Calculated properties

## LiZnN (lithium zinc nitride) (space group F-43m)
PET-MAD-S 1.6 (machine-learned potential) results
unit cell volume: 115.6 Å³
number of formula units Z: 4

## ZnB2O4 (zinc metaborate) (space group C2/c)
DFT (r2SCAN) results
unit cell volume (Z = 4): 224.3 Å³

## Rb3Ca2PaS6 (space group C2/m)
r²SCAN+rVV10 results
unit cell volume (24 atoms): 663.1 Å³

## Rb2Na5O2Cl3 (space group I4/mmm)
DFT (r2SCAN) results
unit cell volume: 528.5 Å³
number of formula units Z: 2
volume per atom: 22.02 Å³

## Co17Ag20GaGe3 (space group P-3)
DFT (r2SCAN) results
unit cell volume: 591.2 Å³
number of formula units Z: 1
volume per atom: 14.42 Å³

## AgCuAl6 (space group Fm-3m)
EAM (force field) results
unit cell volume (Z = 4): 516.2 Å³

## Li2HgSiS3Se (space group Cm)
hybrid DFT (HSE06) results
unit cell volume (16 atoms): 342.3 Å³

## SrHo2O4 (space group Pnma)
hybrid DFT (HSE06) results
unit cell volume (Z = 4): 402.9 Å³

## SnC7 (space group P-43m)
MACE-MPA-0 (machine-learned potential) results
unit cell volume (8 atoms): 61.49 Å³

## Ga7N3As3Bi (space group R3m)
DFT-LDA results
unit cell volume (hexagonal axes): 753.7 Å³
number of formula units Z: 3
volume per atom: 17.95 Å³

## bcc metallic lead
DFT (r2SCAN) results
unit cell volume (2 atoms): 61.60 Å³
volume per atom: 30.80 Å³

## HfZr3O8 (space group I-42m)
DFT (PBEsol) results
unit cell volume: 266.3 Å³
number of formula units Z: 2

## BiMg3I3 (space group I4132)
r²SCAN+rVV10 results
unit cell volume (56 atoms): 1740 Å³
volume per atom: 31.07 Å³

## TiMo3 (space group Immm)
DFT-LDA results
unit cell volume (Z = 2): 120.0 Å³

## Ti2NbGe6 (space group C222)
AM05 results
unit cell volume (18 atoms): 281.1 Å³

## W3Ge4Si2 (space group C222)
DFT (PBEsol) results
unit cell volume (18 atoms): 259.0 Å³